DFT results

orthorhombic Sc5Ni4Si6 (Immm, orthorhombic); r2SCAN; mean Bader charge (Sc) 1.54 e; mean Bader charge (Ni) -0.70 e; mean Bader charge (Si) -0.82 e